First-principles data

Crystal, Space group, System, Theory, Remark, Result, expt.
hexagonal monosodium phosphoramidate (NaPO3NH3), P6_3, vacant O site, r2SCAN with HSE06 band edges, further charges may be stable, number of unpaired electrons in the +2 charge state 0.00; number of unpaired electrons in the +1 charge state 1; number of unpaired electrons in the 0 charge state 0.00, -
tetragonal Sr2PtZnN, P4/mmm, -, r²SCAN, -, phonon-induced electrical resistivity parallel to the basal plane at 300 K 29.23 micro-ohm cm; phonon-limited resistivity along the c axis at 300 K 8.050 micro-ohm cm; electron-phonon coupling constant λ 0.399; mean free path le of conduction electrons at 300 K 8.062 nm, -
monoclinic FeAs3O9, Cc, -, r2SCAN+U, -, K/μ 1.45; vl 4.87 km/s; vt 2.92 km/s; average acoustic velocity 3.23 km/s; Debye temperature 401 K; κ_min 1.0 W/m-K, -
monoclinic Sr6RhAu, C2/m, -, r2SCAN+rVV10, -, energy above the ground-state hull 16 meV per atom; atomisation energy per atom 2.95 eV/atom; crystal density 4.00 g/cm3; formation enthalpy with spin-orbit coupling -0.283 eV/atom, -
monoclinic AgPS3, C2/m, P 2p3/2 core level, HSE, -, EB referred to the valence-band maximum (VBM) 131.19 eV, -
Si(111) contacted by Pt3In, -, -, r2SCAN with HSE06 band edges, this method failed its lab check, electron Schottky barrier 0.73 eV; hole Schottky barrier 0.39 eV, -
rhombohedral BaCa3(CO3)4, R32, -, r2SCAN + SOC, -, valence-band spin-splitting energy 0.00 meV; conduction-band spin splitting 0.00 meV, -
orthorhombic CaLaSi2, Cmcm, -, GGA-PBEsol, -, average volume per atom 24 Å3/atom, -
Rb2ZrBr6, Fm-3m, -, GGA-PBEsol, -, enthalpy of formation -1.8 eV/atom, -
orthorhombic Sr3UN4, Fmm2, -, r²SCAN, -, crystal density 6.56 g/cm3; decomposition energy (negative if stable) 24 meV per atom; atomisation energy per atom 5.01 eV/atom, -
tetragonal lithium nitridotungstate (Li6WN4), P4_2/nmc, p-type carriers, HSE06 + SOC, -, 300 K Seebeck coefficient when doped to 1e+18 carriers per cubic centimeter 592 μV/K; 300 K Seebeck coefficient when doped to 1e+19 carriers per cubic centimeter 395 μV/K; 300 K Seebeck coefficient when doped to 1e+20 carriers per cubic centimeter 208 μV/K; 300 K Seebeck coefficient when doped to 1e+21 carriers per cubic centimeter 89 μV/K, -
trigonal TlGaZrCl6, P-31c, -, r2SCAN+rVV10, -, 6s orbital population per Tl atom (occupied states) 2.0; centroid of the occupied Tl 6s PDOS (E_VBM = 0) -3.36 eV; 6p orbital population per Tl atom (occupied states) 0.7; 4s orbital population per Ga atom (occupied states) 1.9; centroid of the occupied Ga 4s PDOS (E_VBM = 0) -2.31 eV; 4p orbital population per Ga atom (occupied states) 0.8, -
R-3c PrAlO3(10-14) on Pnma LaGaO3(001), -, -, r2SCAN+rVV10, -, W_sep 3.35 J/m^2; shortest interatomic distance across the interface 1.89 angstrom; interface dipole -0.00272 eV, -
cubic WCo3, Pm-3n, -, HSE, -, DOS within ~0.2 eV of EF 0.335 states/eV per atom; spin polarization P close to the Fermi level -83.35 %; highest spin magnetic moment among all atomic sites 1.287 μB, -
anilite (Cu7S4), -, -, r²SCAN, -, product of resistivity and electron mean free path along the least favourable axis 93.7 ×10⁻¹⁶ Ω m², -
V2O5, Cc, -, r2SCAN+U, -, bulk modulus B 33 GPa, V2O5 (Pmmn): bulk modulus = 50 GPa